Sr3NBi (Pm-3m)
functional: LAK
cell volume: 147.6 Å³
number of formula units Z: 1

γ-LiAlO2
functional: PBE
volume of the unit cell (Z = 4): 171.0 Å³

Sc3NbN4 (Pm-3m)
functional: PET-OMAD-S (machine-learned potential)
unit cell volume (Z = 1): 86.13 Å³

LuBiTe3 (R3m)
functional: r2SCAN+rVV10
conventional cell volume (hexagonal axes): 504.5 Å³
number of formula units Z: 3